With r²SCAN, we obtain for MgLaGeH [P4/nmm] a La-site V_zz of 7.41 ×10²¹ V/m², a lanthanum electric field gradient (EFG) asymmetry parameter of 0.00, an absolute value of eQV_zz/h at the lanthanum nucleus of 36.9 MHz, a highest ν_NQR(La) of 7.91 MHz, a Mg-site V_zz of -0.28 ×10²¹ V/m² and a magnesium electric field gradient (EFG) asymmetry parameter of 0.00.
With r²SCAN, we obtain for orthorhombic perovskite TiLaO₂N [Imma] a La-site V_zz of 13.7 ×10²¹ V/m², a lanthanum electric field gradient (EFG) asymmetry parameter of 0.44, an absolute value of eQV_zz/h at the lanthanum nucleus of 68.3 MHz, a highest ν_NQR(La) of 14.4 MHz, a Ti-site V_zz of -5.30 ×10²¹ V/m² and a titanium electric field gradient (EFG) asymmetry parameter of 0.20.
With r²SCAN, we obtain for ScZr₁₂In₃ intermetallic [P4/mmm] a Sc-site V_zz of -1.19 ×10²¹ V/m², a scandium electric field gradient (EFG) asymmetry parameter of 0.00, an absolute value of eQV_zz/h at the scandium nucleus of 6.34 MHz and a highest ν_NQR(Sc) of 1.36 MHz.
With r²SCAN, we obtain for MgPd₂Pt₄ intermetallic [C2/m] a Mg-site V_zz of 0.32 ×10²¹ V/m², a magnesium electric field gradient (EFG) asymmetry parameter of 0.64, an absolute value of eQV_zz/h at the magnesium nucleus of 1.54 MHz, a highest ν_NQR(Mg) of 0.434 MHz and a Pd-site V_zz of 2.60 ×10²¹ V/m².
With r²SCAN, we obtain for Pt₈SiB₂ [C2/m] a Si-site V_zz of -3.11 ×10²¹ V/m², a silicon electric field gradient (EFG) asymmetry parameter of 0.59, a B-site V_zz of 0.32 ×10²¹ V/m², a boron electric field gradient (EFG) asymmetry parameter of 0.86, an absolute value of eQV_zz/h at the boron nucleus of 0.315 MHz and a highest ν_NQR(B) of 0.176 MHz.
With r²SCAN, we obtain for LaTa₂Al₄ intermetallic [I4/mmm] a La-site V_zz of 4.41 ×10²¹ V/m², a lanthanum electric field gradient (EFG) asymmetry parameter of 0.00, an absolute value of eQV_zz/h at the lanthanum nucleus of 22.0 MHz, a highest ν_NQR(La) of 4.71 MHz, a Ta-site V_zz of -22.3 ×10²¹ V/m² and a tantalum electric field gradient (EFG) asymmetry parameter of 0.00.
With r²SCAN, we obtain for AlZnAsS [R3m] a S-site V_zz of -0.26 ×10²¹ V/m², a sulfur electric field gradient (EFG) asymmetry parameter of 0.00, an absolute value of eQV_zz/h at the sulfur nucleus of 0.434 MHz and a highest ν_NQR(S) of 0.217 MHz.
With r²SCAN, we obtain for Sn₂AsP [Amm2] an As-site V_zz of -6.00 ×10²¹ V/m², an arsenic electric field gradient (EFG) asymmetry parameter of 0.02, an absolute value of eQV_zz/h at the arsenic nucleus of 45.1 MHz, a highest ν_NQR(As) of 22.6 MHz, a P-site V_zz of -1.94 ×10²¹ V/m² and a phosphorus electric field gradient (EFG) asymmetry parameter of 0.01.
With r²SCAN, we obtain for Ti6CoP2 [P-62m] a Co-site V_zz of 9.76 ×10²¹ V/m², a cobalt electric field gradient (EFG) asymmetry parameter of 0.00, an absolute value of eQV_zz/h at the cobalt nucleus of 99.1 MHz, a highest ν_NQR(Co) of 21.2 MHz, a P-site V_zz of 0.42 ×10²¹ V/m² and a phosphorus electric field gradient (EFG) asymmetry parameter of 0.15.
With r2SCAN+rVV10, we obtain for C₁₄H₁₀Li₂O₆ [P2₁/c] a Li-site V_zz of 0.168 ×10²¹ V/m², a lithium electric field gradient (EFG) asymmetry parameter of 0.76, an absolute value of eQV_zz/h at the lithium nucleus of 0.162 MHz and a highest ν_NQR(Li) of 0.089 MHz.
With r²SCAN, we obtain for SrCaPt [Pnma] a Sr-site V_zz of 2.93 ×10²¹ V/m², a strontium electric field gradient (EFG) asymmetry parameter of 0.19, an absolute value of eQV_zz/h at the strontium nucleus of 21.6 MHz, a highest ν_NQR(Sr) of 3.59 MHz, a Ca-site V_zz of -0.78 ×10²¹ V/m² and a calcium electric field gradient (EFG) asymmetry parameter of 0.67.
Calculations on Zr₃Al intermetallic [Pm3̄m] with r²SCAN yield a Zr-site V_zz of 0.51 ×10²¹ V/m², a zirconium electric field gradient (EFG) asymmetry parameter of 0.00, an absolute value of eQV_zz/h at the zirconium nucleus of 2.15 MHz, a highest ν_NQR(Zr) of 0.645 MHz and an Al-site V_zz of 0.00 ×10²¹ V/m².